Calculated properties

When LaRuAl (space group Pnma) is calculated with r2SCAN, the formation energy per atom is -0.51 eV atom⁻¹.

When Sc4W2Si3C3 (space group C2/c, #15) is calculated with r2SCAN, the formation energy per atom is -0.64 eV atom⁻¹.